Simulation summary

formula & symmetry & system & theory & remark & energy of substitution [eV] \\
\hline
hexagonal TiCu$_2$ & P6/mmm, no. 191 & magnesium incorporated on the titanium sublattice, sublattice concentration 1/9 & PET-OMAD-S (machine-learned potential) & - & 1.1 \\
4H-ZnS & - & tin incorporated on the zinc sublattice (site 2 of 2), sublattice concentration 1/16 & DFT (PBEsol) & - & 2.3 \\
tetragonal Sr$_2$SnO$_4$ & P4$_2$/ncm, no. 138 & selenium incorporated on the oxygen sublattice (site 1 of 3), sublattice concentration 1/16 & SOGGA11 & - & 3.4 \\
monoclinic MgPb$_4$Se$_5$ & C2/m, no. 12 & gallium incorporated on the lead sublattice (site 1 of 2), sublattice concentration 1/12 & r2SCAN meta-GGA & - & 1.1 \\
rhombohedral Sr$_3$ZnPtO$_6$ & R$\bar{3}$c, no. 167 & antimony incorporated on the platinum sublattice, sublattice concentration 1/4 & DFT (PBEsol) & - & -0.6 \\
Cu2Al3 & P-3m1 & Na substituting for Al (11-fold site), 1 in 27 & r2SCAN+SOC & doubtful: it includes the strain energy of another functional's geometry & 0.9 \\
InSb-I & - & sodium incorporated on the indium sublattice, sublattice concentration 1/16 & vdW-DF3-opt2 & doubtful & 0.9 \\
VNi3Se4 & P-43m & Cr substituting for V, 1 in 4 & DFT (PBEsol) & - & 0.7 \\